DFT results

Cs$_{2}$AuPS$_{4}$ (space group No. 57) by r2SCAN+rVV10 -> bulk modulus 18 GPa
BaPd$_{3}$As$_{2}$ (space group No. 12) by r²SCAN -> mean Bader basin volume (Ba) 25.9 Å³, mean Bader basin volume (Pd) 18.2 Å³, mean Bader basin volume (As) 20.6 Å³